crystal & space group & method & energy above hull [meV/atom] & cohesive energy [eV/atom] & states at Fermi level [per eV per atom] & unenhanced Sommerfeld coefficient [mJ/(mol K²)] & density [g/cm³] & formation energy with spin-orbit coupling [eV/atom] \\
\hline
orthorhombic LaAm₃N₄ (lanthanum americium nitride) & Cmmm & r²SCAN & 25 & 5.08 & 0.58 & 10.96 & 11.78 & -1.413 \\
tetragonal Sc₅Pt₃ intermetallic & P4/ncc & r²SCAN & 22 & 5.74 & 0.81 & 15.20 & 8.43 & -1.088 \\